According to PBEsol+DMFT, Ta2Ni12AlGa [I4/mmm] has a Sommerfeld constant of 6.43 mJ/(mol K²).